DFT results

When rock salt ScP (space group No. 225) is calculated with TPSS (remark: doubtful: it includes the strain energy of another functional's geometry), the total energy with respect to the NiAs structure type is -116.4 meV atom⁻¹.